AcCrO4Cl in C2/m
functional: r2SCAN
electron effective mass for density of states calculations: 5.1 m_e
effective density of states at the conduction band edge at 300 K: 2.9e+20 per cm³
energy separation to the next conduction band: 0.01 eV
valence-band hole effective mass: 2.1 m_e
effective hole mass for density of states calculations: 10 m_e
valence band effective density of states Nv at 300 K: 8.3e+20 per cm³

SrPd5Sn3 in Cmcm, 119Sn Mössbauer spectrum
functional: r2SCAN
⟨δ⟩ relative to CaSnO3 or SnO2: 1.75 mm/s